Calculated properties

compound; space group; functional; result
Cs2Na2Mg4SbAs3; I4mm; GGA-PBEsol; "unit cell volume 714.6 Å³; number of atoms in the cell 24; volume per atom 29.77 Å³"
VZnC; P-1; r2SCAN meta-GGA; unit cell volume (72 atoms) 853.2 Å³
AlB2-type hafnium diboride; -; DFT-LDA; unit cell volume (3 atoms) 28.67 Å³
KPtTl2; R-3m; r²SCAN+rVV10; "unit cell volume (hexagonal axes) 356.4 Å³; number of atoms in the cell 12"
SrCaAu2As2; P-3m1; r2SCAN meta-GGA; "unit cell volume (6 atoms) 141.2 Å³; volume per atom 23.54 Å³"
MgNi2As2; Fmmm; PET-OMat-S (machine-learned potential); unit cell volume (20 atoms) 315.9 Å³
AuNiSn4; I-4m2; GGA-PBEsol; "unit cell volume 263.8 Å³; number of atoms in the cell 12; volume per atom 21.98 Å³"
Fe6Pd; P4/nmm; r2SCAN meta-GGA; "unit cell volume 172.2 Å³; number of atoms in the cell 14"